At the r²SCAN+SOC level, CuIn2AsSe2 (I-4m2) shows a cell volume of 310.6 Å³ and a number of formula units Z of 2.
At the PET-OMat-S (machine-learned potential) level, Hg$_{5}$Mg$_{3}$S$_{7}$Se (P3m1) shows a unit-cell volume of 415.0 Å³ and a number of formula units Z of 1.
At the r²SCAN level, Mg$_{3}$Si$_{4}$Y$_{2}$Zr (Amm2) shows a unit cell volume (Z = 2) of 401.6 Å³ and a volume per atom of 20.08 Å³.
According to BLYP, AsBaO$_{6}$Os (P312) (remark: not the ground state; doubtful) has a volume of the conventional unit cell (9 atoms) of 144.6 Å³.
According to r²SCAN, In$_{2}$Sn$_{5}$V$_{3}$ (P-1) has a unit cell volume (20 atoms) of 442.0 Å³ and a volume per atom of 22.10 Å³.
At the r²SCAN+D3(BJ) level, TeSe2 (C2/m) shows a volume of the conventional unit cell of 190.9 Å³, a number of atoms in the cell of 6 and a volume per atom of 31.81 Å³.
At the HSE12 level, MoN$_{6}$Ti$_{4}$Zr (P3m1) shows a cell volume V of 117.0 Å³ and a number of formula units Z of 1.
According to PBEsol, CdMgO$_{6}$SnTi (R3) has a unit cell volume (hexagonal axes) of 347.0 Å³, a number of atoms in the cell of 30 and a volume per atom of 11.57 Å³.
At the r²SCAN+rVV10 level, B$_{5}$Ba$_{10}$CuN$_{12}$ (C2/m) shows a unit-cell volume (112 atoms) of 2184 Å³ and a volume per atom of 19.50 Å³.
According to PET-MAD-S 1.6 (machine-learned potential), Sn4SiGe3 (P3m1) has a volume of the conventional unit cell of 230.0 Å³, a number of formula units Z of 1 and a volume per atom of 28.75 Å³.
At the PBEsol level, BiIn$_{2}$Se (Imma) shows a unit cell volume of 870.8 Å³ and a number of atoms in the cell of 32.
At the SOGGA level, Pd$_{2}$PtTl (P4/mmm) shows a unit cell volume (Z = 1) of 64.08 Å³.
At the GFN1-xTB (tight binding) level, GeN$_{4}$Si$_{2}$ (Pm) shows a unit cell volume (Z = 2) of 165.4 Å³.
According to SevenNet-l3i5 (machine-learned potential), Al2CuAgO4 (P-6m2) has a unit cell volume of 86.73 Å³, a number of atoms in the cell of 8 and a volume per atom of 10.84 Å³.
At the HSE06 level, NbCo4Ga (F-43m) shows a conventional cell volume (Z = 4) of 281.3 Å³.
According to r²SCAN, La2Au (Pnma) has a conventional cell volume of 367.2 Å³, a number of formula units Z of 4 and a volume per atom of 30.60 Å³.
According to r²SCAN, Al$_{2}$Li$_{3}$Zn (I4$_{1}$/amd) has a conventional cell volume of 362.4 Å³ and a number of atoms in the cell of 24.
At the r²SCAN level, MgCoZn (Imma) shows a cell volume V (12 atoms) of 171.6 Å³ and a volume per atom of 14.30 Å³.
At the r²SCAN level, C$_{2}$Pr$_{2}$W (P4$_{2}$/mnm) shows a conventional cell volume (20 atoms) of 358.8 Å³ and a volume per atom of 17.94 Å³.
According to PET-OMat-S (machine-learned potential), Ge$_{3}$Si$_{3}$Ta$_{10}$ (Fmm2) has a conventional cell volume of 1053 Å³ and a number of formula units Z of 4.
At the MACE-MPA-0 (machine-learned potential) level, S$_{3}$Sb$_{2}$ (R-3c) shows a conventional cell volume (hexagonal axes, 30 atoms) of 853.9 Å³.
At the r²SCAN0 level, KBiSe2 (R-3m) shows a unit cell volume (hexagonal axes, Z = 3) of 361.9 Å³.
According to LDA, ordered In$_{0.25}$Ga$_{0.75}$P$_{0.25}$As$_{0.75}$ (Pmm2) has a unit-cell volume (8 atoms) of 181.7 Å³.
At the PBEsol level, Bi$_{2}$Sc$_{5}$ (Pnma) shows a volume of the unit cell of 691.0 Å³ and a number of atoms in the cell of 28.